DFT results

rhombohedral TaNb5N6 (space group R32) by DFT-PBEsol -> cell volume V (hexagonal axes, Z = 3) 383.5 Å³
triclinic CaCeEuYBi2Au2O12 (space group P1) by DFT (r2SCAN) -> unit cell volume (20 atoms) 289.4 Å³
LiPbBrF2 (space group P4mm) by r2SCAN+rVV10 -> cell volume 95.40 Å³, number of formula units Z 1
tetragonal Zr2GeSiSe2 (space group P-4m2) by DFT (r2SCAN) -> unit cell volume 113.7 Å³, number of formula units Z 1
orthorhombic PdNiGe2 (space group Pmc21) by SevenNet-l3i5 (machine-learned potential) -> unit cell volume (8 atoms) 120.6 Å³
CsPbIBr2 (space group Pnma) by DFT (r2SCAN) -> volume of the conventional unit cell 828.8 Å³, number of atoms in the cell 20
tetragonal SrCu3O4 (space group P4/mmm) by hybrid DFT (HSE06) (remark: doubtful) -> unit-cell volume 108.2 Å³, number of formula units Z 1
monoclinic Ba2GeBi2 (space group C2/m) by PET-OMAD-S+D3(BJ) (machine-learned potential) -> conventional cell volume 677.5 Å³, number of atoms in the cell 20
monoclinic Sc2ZnSnN4 (space group Pm) by PET-OMAD-S (machine-learned potential) -> volume of the unit cell 110.2 Å³, number of formula units Z 1
hexagonal CrRh3 (space group P63/mmc) by DFT (r2SCAN) -> conventional cell volume 108.0 Å³, number of atoms in the cell 8
WAl12 (space group Im-3) by MACE-MPA-0 (machine-learned potential) -> volume of the unit cell 429.1 Å³, number of formula units Z 2
orthorhombic Sc4SnSiO4 (space group Cmmm) by hybrid DFT (HSE06) -> volume of the unit cell 327.2 Å³, number of atoms in the cell 20
rhombohedral In2GaAlSe6 (space group R3) by CHGNet 0.3.0 (machine-learned potential) -> unit-cell volume (hexagonal axes, 30 atoms) 723.2 Å³
layered perovskite distrontium ruthenate (space group I4/mmm) by B3LYP -> volume of the conventional unit cell 197.0 Å³, number of atoms in the cell 14
trigonal PbBeS2 (space group P3m1) by DFT (r2SCAN) -> unit-cell volume (4 atoms) 91.38 Å³
BaCoInO4 (space group C2/c) by r2SCAN+U -> cell volume V (56 atoms) 796.3 Å³
rhombohedral Cs2Al2Br3F3 (space group R3m) by DFT (LDA) -> unit-cell volume (hexagonal axes, 30 atoms) 734.0 Å³
tetragonal Y3AuZn2 (space group P4/mmm) by AM05 -> cell volume V 132.0 Å³, number of atoms in the cell 6
trigonal MgHg2BeS4 (space group P3m1) by MACE-MPA-0+D3(BJ) (machine-learned potential) -> cell volume (Z = 2) 351.4 Å³
In4GaAs5 (space group I4/m) by PET-MAD-S 1.6 (machine-learned potential) -> unit cell volume (20 atoms) 444.4 Å³, volume per atom 22.22 Å³
hexagonal diamond (carbon) by PET-MAD-S 1.6 (machine-learned potential) -> unit cell volume (4 atoms) 22.61 Å³
rhombohedral LaZnPN (space group R3m) by BLYP -> unit cell volume (hexagonal axes, Z = 3) 253.9 Å³
monoclinic Ag8In3 (space group C2/m) by DFT-PBEsol -> unit-cell volume 393.0 Å³, number of atoms in the cell 22
monoclinic NaSrYWO6 (space group P21) by DFT (r2SCAN) -> unit cell volume 267.8 Å³, number of atoms in the cell 20